## triclinic HfZrO4(001) [baddeleyite (001)]/tetragonal Ba4Sb2O(001) interface
r2SCAN+rVV10 results
work of separation: 1.03 J/m²
shortest distance across: 2.62 Å
interface dipole: 1.20 eV

## interface of Ba0.5Ca0.5TiO3 with YSc0.5In0.5O3, coherently strained to (001)-oriented Ba0.5Ca0.5TiO3
a dielectric-dependent hybrid with spin–orbit coupling results
hole barrier from the first layer into the second: 0.312 eV
computed first layer's gap: 3.390 eV
computed second layer's gap: 6.551 eV